[GGA-PBEsol] Ba2VO4 (space group I4/mmm, #139) (remark: other calculations of this phase find no net moment): total magnetic moment = 0.78 μB/formula unit
[r²SCAN+rVV10] Cs2PaS3 (space group C2/m, #12): total magnetic moment = 0.00 μB/formula unit
[r²SCAN+D4] TiAsTe (space group Immm): total magnetic moment = 0.00 μB/formula unit
[GGA-PBEsol] MnSi2 (space group I4/mmm) (remark: other calculations of this phase find no net moment): total magnetic moment = 0.91 μB/formula unit
[r²SCAN] TaNb2Re (space group Immm, #71): total magnetic moment = 0.00 μB/formula unit
[r²SCAN] Ti2SiO6 (space group Pnma): total magnetic moment = 0.00 μB/formula unit
[r²SCAN] Ta4Mo9Sb4 (space group C2/m, #12): total magnetic moment = 0.00 μB/formula unit
[r²SCAN] Cu2Co3PdSe8 (space group R3m, #160): total magnetic moment = 0.00 μB/formula unit
[r²SCAN] Fe5Al3 (space group Im-3m, #229): total magnetic moment = 12.04 μB/formula unit
[GGA-PBEsol] Ba3SrRh2O9 (space group P-3m1, #164): total magnetic moment = 4.00 μB/formula unit
[r²SCAN+rVV10] AlSbSiO6 (space group P42nm): total magnetic moment = 0.00 μB/formula unit
[r²SCAN] CuInSeS (space group Pmm2): total magnetic moment = 0.00 μB/formula unit
[r²SCAN+rVV10] Ag3I5 (space group R-3m, #166): total magnetic moment = 0.00 μB/formula unit
[r²SCAN] CsBaUZrO6 (space group P-42_1m, #113): total magnetic moment = 0.00 μB/formula unit
[r²SCAN] Fe4GeAs (space group P-62m): total magnetic moment = 10.12 μB/formula unit
[HLE17] InCoF6 (space group R-3, #148) (remark: other calculations of this phase find no net moment): total magnetic moment = 4.00 μB/formula unit
[LDA] V4Cd5O12 (space group C2/c, #15) (remark: another spin order may be lower): total magnetic moment = 5.95 μB/formula unit
[r²SCAN] Ca2RhO5 (space group Pnma, #62): total magnetic moment = 0.00 μB/formula unit
[vdW-DF3-opt2] 1T-NbTe2: total magnetic moment = 0.00 μB/formula unit
[r²SCAN] Ca2NiSn2O7 (space group P-42_1m, #113): total magnetic moment = 0.00 μB/formula unit
[r²SCAN] Sr2CaGe2 (space group P4/mbm, #127): total magnetic moment = 0.53 μB/formula unit
[r²SCAN] SrZn2MoN4 (space group P2_12_12_1, #19): total magnetic moment = 0.00 μB/formula unit
[r²SCAN] TiAuGa (space group F-43m, #216): total magnetic moment = 0.00 μB/formula unit
[r²SCAN+U] Ba7SrTi8O24 (space group I4mm): total magnetic moment = 0.00 μB/formula unit